First-principles data

Formula & Symmetry & Method & Remark & Result \\
\hline
stannite Cu2CdSiTe4 & I-42m & HSE06+D3 & - & unit cell volume (16 atoms) 428.2 Å³ \\
CoPtNi$_{2}$ & R$\bar{3}$m, no. 166 & PBE & - & unit cell volume (hexagonal axes, Z = 3) 148.8 Å³ \\
SrV$_{2}$O$_{4}$Se$_{2}$ & P4mm, no. 99 & r2SCAN & - & unit cell volume (Z = 1) 137.8 Å³ \\
SrSn$_{4}$ & Cmcm, no. 63 & r2SCAN & - & unit cell volume 580.0 Å³; number of atoms in the cell 20 \\
SrSn$_{2}$O$_{3}$ & Cmcm, no. 63 & r2SCAN & - & unit cell volume 452.7 Å³; number of atoms in the cell 24; volume per atom 18.86 Å³ \\
rutile MnF$_{2}$ & - & LDA+U & - & unit cell volume 75.19 Å³; number of formula units Z 2; volume per atom 12.53 Å³ \\
C$_{5}$H$_{18}$CeClO$_{10}$ & P$\bar{1}$, no. 2 & r2SCAN+rVV10 & - & unit cell volume (70 atoms) 624.4 Å³ \\
CuPt-ordered In$_{2}$PAs & - & PET-MAD-S 1.6 (machine-learned potential) & - & unit cell volume (hexagonal axes) 324.5 Å³; number of formula units Z 3 \\
CoNiAs & Pnma & PBEsol & - & unit cell volume 141.9 Å³; number of atoms in the cell 12 \\
Cd$_{6}$S$_{2}$Te$_{3}$Se & P1, no. 1 & HSE06 & - & unit cell volume (12 atoms) 368.5 Å³ \\
merenskyite (PdTe$_{2}$) & - & r2SCAN+rVV10 & - & unit cell volume 73.38 Å³; number of atoms in the cell 3 \\
Na3AsS4 & Pmn21 & PBEsol & - & unit cell volume 430.4 Å³; number of atoms in the cell 16 \\
W$_{3}$Mo$_{2}$Si$_{10}$ & Fmmm, no. 69 & r2SCAN & - & unit cell volume (60 atoms) 804.7 Å³ \\
Gd2Pd6In & P-3m1 & HSE06 & - & unit cell volume 172.3 Å³; number of atoms in the cell 9 \\
ScIn$_{2}$S$_{4}$ & C2/m, no. 12 & r2SCAN & - & unit cell volume (28 atoms) 647.9 Å³ \\
MnFePtNi$_{9}$ & P4mm, no. 99 & PBEsol & - & unit cell volume (Z = 1) 132.6 Å³ \\
Hf2Ta2S3Se5 & Pm & rev-vdW-DF2 & - & unit cell volume (12 atoms) 266.0 Å³ \\
CaBeNH & P3m1 & HSEsol & - & unit cell volume 39.95 Å³; number of atoms in the cell 4 \\
TiVGe & P4/nmm, no. 129 & PET-OMat-S (machine-learned potential) & - & unit cell volume 91.31 Å³; number of formula units Z 2 \\
Zr$_{3}$W$_{3}$Al$_{2}$C$_{4}$ & P3m1, no. 156 & vdW-DF-cx & - & unit cell volume 163.9 Å³; number of atoms in the cell 12; volume per atom 13.66 Å³ \\
Zr$_{10}$Al$_{3}$Sb$_{3}$ & P$\bar{6}$2m, no. 189 & PBE & - & unit cell volume (Z = 1) 348.4 Å³ \\
Sn3SiGe4 & Pmm2 & PBEsol & - & unit cell volume 213.4 Å³; number of atoms in the cell 8 \\
Cu$_{2}$Au$_{3}$Sn & C2/m, no. 12 & HSE06 & doubtful: it relaxed to a cell whose proportions differ from the given one's by over 8% & unit cell volume (Z = 2) 199.6 Å³ \\
SrPbO$_{3}$ & C2/m, no. 12 & MACE-MPA-0+D3(BJ) (machine-learned potential) & - & unit cell volume 331.6 Å³; number of atoms in the cell 20; volume per atom 16.58 Å³ \\
BaCu2S2 & I4/mmm & r2SCAN & - & unit cell volume 191.0 Å³; number of atoms in the cell 10; volume per atom 19.10 Å³ \\
BaCu$_{2}$InSe$_{2}$S$_{2}$ & Fmm2, no. 42 & MACE-MPA-0 (machine-learned potential) & - & unit cell volume (Z = 4) 794.4 Å³; volume per atom 24.82 Å³ \\
SrCaLu$_{2}$O$_{5}$ & Cmc2$_{1}$, no. 36 & r2SCAN & - & unit cell volume 512.6 Å³; number of formula units Z 4; volume per atom 14.24 Å³ \\
Mo$_{6}$OsPt & Pm$\bar{3}$, no. 200 & r2SCAN & - & unit cell volume (8 atoms) 123.5 Å³; volume per atom 15.44 Å³ \\
In3AlP4 & Pmm2 & HSE06 & - & unit cell volume 194.0 Å³; number of formula units Z 1 \\
zinc-blende HgSe & - & PBEsol & - & unit cell volume (Z = 4) 231.3 Å³; volume per atom 28.92 Å³ \\
VGa$_{2}$ & Fddd, no. 70 & PBEsol & - & unit cell volume 794.9 Å³; number of atoms in the cell 48 \\
Rb$_{2}$LuGaBr$_{3}$Cl$_{3}$ & P1, no. 1 & PET-OMAD-S (machine-learned potential) & - & unit cell volume (10 atoms) 320.4 Å³ \\